| Crystal | Symmetry | System | Theory | Remark | Result |
|---|---|---|---|---|---|
| yttrium oxynitrate | No. 54 | holes | r2SCAN with spin–orbit coupling | - | Seebeck coefficient α for a doping density of 1e+18/cm³ at 600 K 814 μV/K; Seebeck coefficient α for a doping density of 1e+19/cm³ at 600 K 616 μV/K; Seebeck coefficient α for a doping density of 1e+20/cm³ at 600 K 417 μV/K; Seebeck coefficient α for a doping density of 1e+21/cm³ at 600 K 216 μV/K |
| BaLaAuSeS2 | Cmcm | holes | HSE06 with spin–orbit coupling | - | Seebeck coefficient α for a doping density of 1e+18/cm³ at 600 K 639 μV/K; Seebeck coefficient α for a doping density of 1e+19/cm³ at 600 K 442 μV/K; Seebeck coefficient α for a doping density of 1e+20/cm³ at 600 K 257 μV/K; Seebeck coefficient α for a doping density of 1e+21/cm³ at 600 K 100 μV/K |
| HfS2 | R-3m | holes | r2SCAN with spin–orbit coupling | The undoped crystal's own electrons and holes change the coefficient by 10 μV/K or more up to 10¹⁸ per cm³ at 900 K, and the second set's often at heavier doping and lower temperature too. Those values hang on the gap, and on giving electrons and holes the same relaxation time. r2SCAN usually makes a gap too narrow. HSE06 gives these bands a gap of 1.75 eV | Seebeck coefficient α for a doping density of 1e+18/cm³ at 600 K 682 μV/K; Seebeck coefficient α for a doping density of 1e+19/cm³ at 600 K 484 μV/K; Seebeck coefficient α for a doping density of 1e+20/cm³ at 600 K 287 μV/K; Seebeck coefficient α for a doping density of 1e+21/cm³ at 600 K 107 μV/K |
| Sr3Si2As4 | No. 15 | electrons in the conduction band | HSE06 with spin–orbit coupling | - | Seebeck coefficient α for a doping density of 1e+18/cm³ at 600 K -552 μV/K; Seebeck coefficient α for a doping density of 1e+19/cm³ at 600 K -357 μV/K; Seebeck coefficient α for a doping density of 1e+20/cm³ at 600 K -186 μV/K; Seebeck coefficient α for a doping density of 1e+21/cm³ at 600 K -62 μV/K |
| In6TeO12 | No. 148 | electrons in the conduction band | r2SCAN with spin–orbit coupling | - | Seebeck coefficient α for a doping density of 1e+18/cm³ at 600 K -386 μV/K; Seebeck coefficient α for a doping density of 1e+19/cm³ at 600 K -197 μV/K; Seebeck coefficient α for a doping density of 1e+20/cm³ at 600 K -63 μV/K |
| defect chalcopyrite magnesium gallium selenide | - | holes | HSE06 with spin–orbit coupling | - | Seebeck coefficient α for a doping density of 1e+18/cm³ at 600 K 667 μV/K; Seebeck coefficient α for a doping density of 1e+19/cm³ at 600 K 469 μV/K; Seebeck coefficient α for a doping density of 1e+20/cm³ at 600 K 276 μV/K; Seebeck coefficient α for a doping density of 1e+21/cm³ at 600 K 115 μV/K |
| HP3-silicon disulfide | - | electrons in the conduction band | HSE06 with spin–orbit coupling | - | Seebeck coefficient α for a doping density of 1e+18/cm³ at 600 K -554 μV/K; Seebeck coefficient α for a doping density of 1e+19/cm³ at 600 K -361 μV/K; Seebeck coefficient α for a doping density of 1e+20/cm³ at 600 K -202 μV/K; Seebeck coefficient α for a doping density of 1e+21/cm³ at 600 K -95 μV/K |
| CuBa2O2F | No. 166 | holes | r2SCAN with spin–orbit coupling | The holes are so heavy that they may hop rather than move in bands, which the calculation assumes | Seebeck coefficient α for a doping density of 1e+18/cm³ at 600 K 882 μV/K; Seebeck coefficient α for a doping density of 1e+19/cm³ at 600 K 684 μV/K; Seebeck coefficient α for a doping density of 1e+20/cm³ at 600 K 485 μV/K; Seebeck coefficient α for a doping density of 1e+21/cm³ at 600 K 285 μV/K |